Calculated properties

crystal	space group	system	method	remark	result	experiment
Ba$_2$Zn$_2$As$_2$O	P6$_3$/mmc, hexagonal	-	r2SCAN	-	shortest Zn–O distance 2.07 Å; shortest Ba–O distance 2.54 Å; shortest Zn–As distance 2.61 Å; shortest Ba–As distance 3.34 Å	-
BiZr$_4$Te$_3$	Pmmn, orthorhombic	-	HSE06	-	calculated bandgap energy 0.0 eV	-
Cm$_6$TeO$_{12}$	R-3, rhombohedral	-	r2SCAN	-	shortest Te–O distance 1.96 Å; d$_{NN}$(Cm–O) 2.28 Å	-
KMgVO$_4$	Cmcm, orthorhombic	-	HSE06+BSE	-	binding energy of the first direct exciton 2.140 eV; optical gap (lowest bright exciton) 3.409 eV; BSE refractive index at 589 nm 1.941	-
Mn$_2$O$_3$	P-1, triclinic	-	r2SCAN+U	-	formation energy relative to the convex hull 63 meV atom⁻¹; mass per unit volume 4.61 g cm⁻³	Mn2O3 (phase not stated): density 4810 kg/m³
CrSnS$_2$	R-3m, rhombohedral	-	HSE06	-	calculated bandgap energy 0.0 eV	-
KSmGeSe4	P21	-	r2SCAN+rVV10 and r2SCAN	-	strongest infrared line wavenumber 303 1/cm; band strength A of the most intense IR absorption 166 km/mol; summed IR intensity ΣI_IR 1095 km/mol; ω$_{LO}$,max 317 1/cm	-
BaZnIn	Pnma, orthorhombic	-	r2SCAN	-	bulk elastic modulus 30 GPa	-
PdSbO$_4$	I4$_1$md, tetragonal	-	r2SCAN	-	volume 12 Å³/atom	-
K2AgIrBr6	R-3	-	r2SCAN+rVV10	-	volume 28 Å³/atom	-
Cs$_2$PtBr$_2$Cl$_2$	Pmm2, orthorhombic	-	r2SCAN+rVV10 shifted to the HSE06 gap	-	optical absorption edge at 1 μm⁻¹ (direct transitions only) 4.68 eV; calculated absorption onset relative to the band gap 1.39 eV; optical absorption edge at 10 μm⁻¹ (direct transitions only) 5.18 eV; direct absorption coefficient at 589 nm 0.00 per μm; maximum theoretical PV efficiency for a 0.5-micrometer-thick absorber (direct absorption only) 0.1 %	-
WNiCoCu	F-43m, cubic	-	MACE-MPA-0 (machine-learned potential)	-	volume 12 Å³/atom	-
Ir$_3$Ge$_7$	Im-3m, cubic	-	r2SCAN	-	Fermi-level DOS projected onto Ir 5d orbitals (per eV per Ir atom) 0.042; Fermi-level DOS projected onto Ge 4s orbitals (per eV per Ge atom) 0.014; Fermi-level DOS projected onto Ge 4p orbitals (per eV per Ge atom) 0.056	-
NaGaNb(PO4)3	R3c	-	r2SCAN	-	in-plane electron effective mass m*$_{ab}$ 6.0 mₑ; electron mass parallel to the c-axis 5.7 mₑ	-
Ce$_3$Ga$_3$Ge$_2$O$_{10}$S$_3$	P-62c, hexagonal	on the r2SCAN structure	LC-ωPBE	-	calculated minimum direct energy gap 8.93 eV	-
TmCr$_4$Al$_8$	I4/mmm, tetragonal	(110)-oriented surface, outermost layer 2 Cr, subsurface 2 Al and, on the other side, outermost layer 2 Al, subsurface 2 Al and TmCr$_2$	r2SCAN	-	average surface energy 1.77 J m-2; mean direction-averaged surface stress (tensile positive) 1.3 N/m	-
tetragonal Hg2UCl5 (mercury uranium chloride)	I4/mmm, no. 139	-	r2SCAN+rVV10	-	m(U) 1.57 Bohr magnetons	-
BaSrBr$_2$I$_2$	Imma, orthorhombic	-	HSE06	doubtful: it includes the strain energy of another functional's geometry	energy relative to the composition-weighted average of BaBrI and SrBrI in their P4/nmm forms 4.604 meV atom⁻¹	-
Hf$_6$ZnIn$_2$	P-62m, hexagonal	-	r2SCAN	-	calculated bandgap energy 0.0 eV	-
MgHgS$_2$	P-4m2, tetragonal	-	r2SCAN	signs depend on the cell's orientation	ionic Pockels tensor component r$_{51}$^ion 6.14 pm/V; ionic Pockels tensor component r$_{13}$^ion 2.16 pm/V	-
VO2	P4/ncc	-	r2SCAN+U	-	m$_e$* (DOS) 9.5 mₑ; effective density of states at the conduction band edge at 300 K 7.3e+20 per cm³; energy difference from the first conduction band to the next with the same spin 0.00 eV; hole mass 3.1 mₑ; m$_{dh}$* 5.9 mₑ; hole effective density of states (Nv) at 300 K 3.6e+20 per cm³	-
H-phase Ti$_2$CS	-	-	r2SCAN+rVV10	-	ΔH$_f$ -1.5 eV atom⁻¹	-
Ba$_6$NiPdAu$_2$	R3, rhombohedral	-	r2SCAN	-	average QTAIM charge of Ba 1.02 e; average QTAIM charge of Ni -1.53 e; average QTAIM charge of Pd -1.59 e; average QTAIM charge of Au -1.49 e	-
Ca(N3)2	Fddd	-	r2SCAN with independent particles and HSE06's gap, at long wavelengths	-	long-wavelength birefringence in the independent-particle approximation 0.659; long-wavelength refractive index (IPA) 1.90	-